First-principles data

Q: What does DFT (r2SCAN) give for Au2MnSn (P4/mmm)?
A: The interband ε2 (3 eV) is 12 and the interband ε2 (5 eV) is 5.7.

Task: estimate the DFT (r2SCAN) result for orthorhombic CaLaPtZn (No. 38).
Answer: interband ε2 (3 eV) 8.7 and interband ε2 (5 eV) 5.0

Q: What does DFT (r2SCAN) give for orthorhombic NbPd5Pt6 (No. 71)?
A: The interband ε2 (3 eV) is 16 and the interband ε2 (5 eV) is 5.4.

Q: What does DFT (r2SCAN) give for orthorhombic AlPdZr (No. 63)?
A: The interband ε2 (0.5 eV) is 55, the interband ε2 (0.75 eV) is 41, the interband ε2 (1 eV) is 28, the interband ε2 (1.25 eV) is 29, the interband ε2 (1.5 eV) is 26 and the interband ε2 (2 eV) is 16.

Task: estimate the DFT (r2SCAN) result for orthorhombic Al5Ni4Y2 (No. 69).
Answer: interband ε2 (3 eV) 15 and interband ε2 (5 eV) 7.6

Task: estimate the DFT (r2SCAN) result for cubic Ga2LaSc (No. 225).
Answer: interband ε2 (3 eV) 16 and interband ε2 (5 eV) 5.2

Q: What does DFT (r2SCAN) give for cubic BaMgNbO6Sr (No. 216)?
A: The interband ε2 (0.5 eV) is 7.7, the interband ε2 (0.75 eV) is 3.5, the interband ε2 (1 eV) is 1.1, the interband ε2 (1.25 eV) is 0.63, the interband ε2 (1.5 eV) is 0.42 and the interband ε2 (2 eV) is 0.08.

Q: What does DFT (r2SCAN) give for Cu3TiTe2S2 (Cmm2)?
A: The interband ε2 (3 eV) is 8.0 and the interband ε2 (5 eV) is 4.6.

Task: estimate the DFT (r2SCAN) result for orthorhombic BLaNi2Pt (No. 74).
Answer: interband ε2 (0.5 eV) 51, interband ε2 (0.75 eV) 50, interband ε2 (1 eV) 40, interband ε2 (1.25 eV) 31, interband ε2 (1.5 eV) 30 and interband ε2 (2 eV) 20

Q: What does DFT (r2SCAN) give for ScPdCu (Cmcm)?
A: The interband ε2 (3 eV) is 13 and the interband ε2 (5 eV) is 7.8.

Q: What does DFT (r2SCAN) give for Mg2Ir5SnB2 (P4/mbm)?
A: The interband ε2 (3 eV) is 13 and the interband ε2 (5 eV) is 9.2.

Task: estimate the DFT (r2SCAN) result for cubic FeIrMnTa (No. 216).
Answer: interband ε2 (0.5 eV) 57, interband ε2 (0.75 eV) 50, interband ε2 (1 eV) 26, interband ε2 (1.25 eV) 29, interband ε2 (1.5 eV) 29 and interband ε2 (2 eV) 28

Q: What does DFT (r2SCAN) give for cubic Ga12Mg17 (No. 217)?
A: The interband ε2 (3 eV) is 8.5 and the interband ε2 (5 eV) is 1.7.

Q: What does DFT (r2SCAN) give for orthorhombic Ag4Zn3Zr2 (No. 69)?
A: The interband ε2 (0.5 eV) is 81, the interband ε2 (0.75 eV) is 67, the interband ε2 (1 eV) is 39, the interband ε2 (1.25 eV) is 28, the interband ε2 (1.5 eV) is 27 and the interband ε2 (2 eV) is 16.

Q: What does DFT (r2SCAN) give for tetragonal Ag2AuMg3Sc2 (No. 115)?
A: The interband ε2 (3 eV) is 8.1 and the interband ε2 (5 eV) is 7.9.

Task: estimate the DFT (r2SCAN) result for hexagonal AgMo2Pd6 (No. 187).
Answer: interband ε2 (0.5 eV) 123, interband ε2 (0.75 eV) 60, interband ε2 (1 eV) 43, interband ε2 (1.25 eV) 34, interband ε2 (1.5 eV) 29 and interband ε2 (2 eV) 24

Task: estimate the r2SCAN+rVV10 result for SrZn3Sb3 (P63/m).
Answer: interband ε2 (0.5 eV) 19, interband ε2 (0.75 eV) 11, interband ε2 (1 eV) 8.1, interband ε2 (1.25 eV) 9.6, interband ε2 (1.5 eV) 7.2 and interband ε2 (2 eV) 3.2

Q: What does DFT (r2SCAN) give for orthorhombic ordered LaGa1.5Al2.5 (No. 72)?
A: The interband ε2 (3 eV) is 21 and the interband ε2 (5 eV) is 6.7.

Q: What does DFT (r2SCAN) give for cubic BNb2Rh6 (No. 225)?
A: The interband ε2 (3 eV) is 41 and the interband ε2 (5 eV) is 7.9.

Task: estimate the DFT (r2SCAN) result for orthorhombic Ho2Ni3Si5 (No. 72).
Answer: interband ε2 (3 eV) 16 and interband ε2 (5 eV) 11

Task: estimate the DFT (r2SCAN) result for orthorhombic BaGa2GeIn (No. 44).
Answer: interband ε2 (3 eV) 17 and interband ε2 (5 eV) 5.5

Q: What does DFT (r2SCAN) give for orthorhombic CaCuMg2 (No. 63)?
A: The interband ε2 (0.5 eV) is 94, the interband ε2 (0.75 eV) is 46, the interband ε2 (1 eV) is 37, the interband ε2 (1.25 eV) is 19, the interband ε2 (1.5 eV) is 11 and the interband ε2 (2 eV) is 13.

Task: estimate the DFT (r2SCAN) result for rhombohedral Al7Au2Mg3 (No. 166).
Answer: interband ε2 (0.5 eV) 106, interband ε2 (0.75 eV) 78, interband ε2 (1 eV) 62, interband ε2 (1.25 eV) 57, interband ε2 (1.5 eV) 47 and interband ε2 (2 eV) 31

Q: What does DFT (r2SCAN) give for hexagonal C2SbSc4Si (No. 187)?
A: The interband ε2 (3 eV) is 9.1 and the interband ε2 (5 eV) is 8.2.

Task: estimate the DFT (r2SCAN) result for tetragonal In2PtRh (No. 123).
Answer: interband ε2 (0.5 eV) 25, interband ε2 (0.75 eV) 15, interband ε2 (1 eV) 11, interband ε2 (1.25 eV) 10, interband ε2 (1.5 eV) 9.5 and interband ε2 (2 eV) 11

Q: What does DFT (r2SCAN) give for YCoGa3 (Pm-3m)?
A: The interband ε2 (3 eV) is 19 and the interband ε2 (5 eV) is 9.2.

Task: estimate the DFT (r2SCAN) result for Sc6IrCu2 (Immm).
Answer: interband ε2 (3 eV) 10 and interband ε2 (5 eV) 7.5

Q: What does DFT (r2SCAN) give for tetragonal BaIn2La (No. 123)?
A: The interband ε2 (3 eV) is 6.4 and the interband ε2 (5 eV) is 5.3.

Q: What does DFT (r2SCAN) give for tetragonal Ir5P2Y2 (No. 123)?
A: The interband ε2 (0.5 eV) is 32, the interband ε2 (0.75 eV) is 42, the interband ε2 (1 eV) is 23, the interband ε2 (1.25 eV) is 27, the interband ε2 (1.5 eV) is 31 and the interband ε2 (2 eV) is 27.

Task: estimate the DFT (r2SCAN) result for orthorhombic Mg6SnZn5 (No. 71).
Answer: interband ε2 (3 eV) 7.8 and interband ε2 (5 eV) 1.7

Q: What does DFT (r2SCAN) give for cubic InNi4Zr (No. 216)?
A: The interband ε2 (0.5 eV) is 113, the interband ε2 (0.75 eV) is 51, the interband ε2 (1 eV) is 39, the interband ε2 (1.25 eV) is 39, the interband ε2 (1.5 eV) is 30 and the interband ε2 (2 eV) is 16.

Q: What does DFT (r2SCAN) give for BaMg2 (P63/mmc)?
A: The interband ε2 (0.5 eV) is 75, the interband ε2 (0.75 eV) is 63, the interband ε2 (1 eV) is 43, the interband ε2 (1.25 eV) is 30, the interband ε2 (1.5 eV) is 19 and the interband ε2 (2 eV) is 9.0.